DFT results

A two-dimensional (2D) nanosheet of Nb2 S8 Sn1 Ti1 (space group C2) (1 layer) was studied in HSE06+D3(BJ), where its cleavage energy equals 0.65 J m-2.
Within r2SCAN+D3(BJ), a two-dimensional (2D) nanosheet of aluminium chloride (space group R-3) (3 layers) is found to have a cleavage energy of 0.20 J m-2.
A two-dimensional (2D) nanosheet of Ga1 In1 S1 Te1 (space group R3m) (2 layers) was studied in HSE06+D3, where its cleavage energy equals 0.21 J m-2.
A two-dimensional (2D) nanosheet of C2N2H5Cl (space group Cmc2_1) (3 layers) was studied in HSE06+D3, where its cleavage energy equals 0.29 J m-2.
Within rev-vdW-DF2, a two-dimensional (2D) nanosheet of Al1 Cl1 S1 (space group P3m1) (1 layer) is found to have a cleavage energy of 0.26 J m-2.
Within HSE06+D3, a sheet of Sn3GeSSe7 (space group Cm) (1 layer) is found to have a cleavage energy of 0.22 J m-2.
A two-dimensional (2D) nanosheet of Mo2 Nb2 S3 Se5 (space group Cm) (1 layer) was studied in r2SCAN+D3(BJ), where its cleavage energy equals 0.47 J m-2.
A two-dimensional (2D) nanosheet of ordered GaTe0.5S0.5 (space group P6_3mc) (1 layer) was studied in r2SCAN+D3(BJ), where its cleavage energy equals 0.27 J m-2.
Within DFT (LDA), a two-dimensional (2D) nanosheet of ordered AgBr0.5Cl1.5 (space group Pm) (5 layers) is found to have a cleavage energy of 0.25 J m-2.
A sheet of HfS2 (space group R-3m) (3 layers) was studied in rVV10, where its cleavage energy equals 0.37 J m-2.
Within rVV10, a two-dimensional (2D) nanosheet of zirconium monochloride (space group P-3m1) (3 layers) is found to have a cleavage energy of 0.36 J m-2.
Within rVV10, a two-dimensional (2D) nanosheet of indium(III) telluride (space group P1) (2 layers) is found to have a cleavage energy of 0.40 J m-2.
A two-dimensional (2D) nanosheet of S2 Sb1 (space group C2/m) (2 layers) was studied in HSE06+D3, where its cleavage energy equals 0.39 J m-2.
A two-dimensional (2D) nanosheet of chromium disulfide (space group R3m) (3 layers) was studied in r2SCAN+D3(BJ), where its cleavage energy equals 0.45 J m-2.
A two-dimensional (2D) nanosheet of Pt2 S3 Se3 V1 (space group Cm) (1 layer) was studied in r2SCAN+D3(BJ), where its cleavage energy equals 0.43 J m-2.
A sheet of Nb3TeCl7 (space group P-3m1) (1 layer) was studied in r2SCAN+rVV10, where its cleavage energy equals 0.24 J m-2.
A two-dimensional (2D) nanosheet of Ca1 Cl2 O2 Pb2 (space group C2/m) (1 layer) was studied in r2SCAN+rVV10, where its cleavage energy equals 0.33 J m-2.
A two-dimensional (2D) nanosheet of Bi1 N1 O4 (space group Aem2) (1 layer) was studied in MACE-MPA-0+D3(BJ) (machine-learned potential), where its cleavage energy equals 0.05 J m-2.
A two-dimensional (2D) nanosheet of Mo1 S4 Ti1 (space group Cm) (1 layer) was studied in r2SCAN+D3(BJ), where its cleavage energy equals 0.44 J m-2.
Within DFT (LDA), a sheet of HfSe2 (space group R-3m) (4 layers) is found to have a cleavage energy of 0.17 J m-2.
Within r2SCAN+D3(BJ), a two-dimensional (2D) nanosheet of titanium dichloride (space group Fmm2) (4 layers) is found to have a cleavage energy of 0.32 J m-2.
Within rVV10, a two-dimensional (2D) nanosheet of Pt1 Se6 Ti1 V1 (space group Cm) (1 layer) is found to have a cleavage energy of 0.45 J m-2.
Within HSE06+D3, a two-dimensional (2D) nanosheet of Cd1 H3 I3 S1 (space group P1) (1 layer) is found to have a cleavage energy of 0.11 J m-2.
A two-dimensional (2D) nanosheet of Cl2 Pt1 S2 (space group C2/m) (2 layers) was studied in rVV10, where its cleavage energy equals 0.37 J m-2.
Within r2SCAN+D3(BJ), a two-dimensional (2D) nanosheet of Br6 Li2 Th1 (space group P-31m) (2 layers) is found to have a cleavage energy of 0.19 J m-2.
A two-dimensional (2D) nanosheet of Mo2 Se6 Ta1 (space group Cm) (2 layers) was studied in rVV10, where its cleavage energy equals 0.52 J m-2.
A sheet of As2SSe2 (space group R-3m) (3 layers) was studied in HSE06+D3, where its cleavage energy equals 0.26 J m-2.